Crystal; Symmetry; Functional; Largest ωLO among the polar modes [cm^-1]; lab value
K₂Co(HPO₃)₂·2H₂O; C2/m; r²SCAN+U and HSE06; 3534; -
In₂O₃ (indium oxide); Pbca; r²SCAN; 614; -
ZnInGaTeS₃; P1; r²SCAN and r²SCAN+rVV10; 365; -
TlBiS₂ (thallium bismuth sulfide); R3̄m; r²SCAN and r²SCAN+rVV10; 241; -
Hf2TiO6; P42/mnm; r²SCAN; 753; -
Sr2Zn2O2SeS; P3m1; r²SCAN; 611; -
Y₄N₂S₃; C2/m; r²SCAN; 703; -
rhombohedral aluminum carbide; R3̄m; r²SCAN; 874; -
BaNb(PO₄)₂; C2/m; r²SCAN and HSE06; 1186; -
Zr3Ni3Sb4; I-43d; r²SCAN; 271; -
Si₃As₄; P4̄3m; r²SCAN; 436; -
SrVHO₂; P4/mmm; r²SCAN and HSE06; 1676; -
beta-silicon nitride; -; r²SCAN; 1144; -
SnF₄ (tin(IV) fluoride); I4₁/amd; r²SCAN; 597; -
Ni₂PdTiO₆; R3; r²SCAN+U and HSE06; 736; -
rock-salt CaO; Fm-3m; r²SCAN; 566; zone-centre LO phonon = 557 cm⁻¹ (NaCl type)
SrCrVO₅; C2/c; r²SCAN+U and HSE06; 914; -
Li₁₆Ta₂ON₈; R3̄; r²SCAN; 837; -
pyrite-type magnesium ditelluride; -; r²SCAN and r²SCAN+rVV10; 255; -
PtSeS; C2/m; r²SCAN and r²SCAN+rVV10; 336; -
GeTeSe; P1; r²SCAN and r²SCAN+rVV10; 291; -
Ag₆SeSF₂; P1; r²SCAN; 303; -
AgNb₂O₆; P2₁/c; r²SCAN and HSE06; 903; -
ZnBeS₂; Pmc2₁; r²SCAN; 623; -